First-principles data

Pb3CdBi (P21/m) was studied in DFT (PBEsol), where its volume of the conventional unit cell (10 atoms) equals 289.1 Å³.

Within DFT (r2SCAN), SrMgF4 (P21/c) is found to have a unit-cell volume (24 atoms) of 322.6 Å³.

Within rev-vdW-DF2, monoclinic C10H16N4O4 (P21/c) is found to have a unit cell volume of 635.4 Å³ and a number of atoms in the cell of 68.

AlInO3 (R3c) was studied in SevenNet-l3i5 (machine-learned potential), where its volume of the conventional unit cell (hexagonal axes) equals 316.8 Å³, its number of atoms in the cell equals 30 and its volume per atom equals 10.56 Å³.

RhNiCu2 (C2/m) was studied in DFT (r2SCAN), where its unit cell volume equals 94.84 Å³ and its number of formula units Z equals 2.

MgIrRuMnC (Pmmm) was studied in hybrid DFT (HSE06) (remark: not the ground state), where its volume of the conventional unit cell equals 66.18 Å³ and its number of atoms in the cell equals 5.

hexagonal RbAgTe (P63/mmc) was studied in PET-OMat-S+D3(BJ) (machine-learned potential), where its volume of the conventional unit cell (6 atoms) equals 201.1 Å³ and its volume per atom equals 33.52 Å³.

orthorhombic Ni5Al2In (Cmmm) was studied in MACE-MPA-0 (machine-learned potential), where its unit cell volume equals 201.7 Å³ and its number of formula units Z equals 2.

monoclinic violet tungsten oxide was studied in vdW-DF2, where its volume of the unit cell (Z = 1) equals 940.7 Å³.

Within rSCAN, orthorhombic TaMoAs2 (Imm2) is found to have a unit cell volume of 133.9 Å³, a number of atoms in the cell of 8 and a volume per atom of 16.74 Å³.

rhombohedral Ni3Fe (R-3m) was studied in PET-OMat-S (machine-learned potential), where its cell volume V (hexagonal axes, Z = 3) equals 131.7 Å³ and its volume per atom equals 10.97 Å³.

monoclinic Al2PAs (Cm) was studied in DFT (PBE), where its unit cell volume equals 355.2 Å³ and its number of formula units Z equals 4.

Within SCAN+rVV10, BaMg2AuAg (Fmm2) is found to have a volume of the unit cell (20 atoms) of 498.4 Å³ and a volume per atom of 24.92 Å³.

Within DFT (PBEsol), rock-salt niobium carbide (Fm-3m) is found to have a volume of the unit cell (Z = 4) of 88.20 Å³.

orthorhombic HfPdSi (Pnma) was studied in hybrid DFT (HSE06), where its conventional cell volume (Z = 4) equals 192.6 Å³.

Within PET-OMat-S (machine-learned potential), tetragonal NaTbO2 (I41/amd) is found to have a volume of the unit cell of 225.9 Å³, a number of atoms in the cell of 16 and a volume per atom of 14.12 Å³.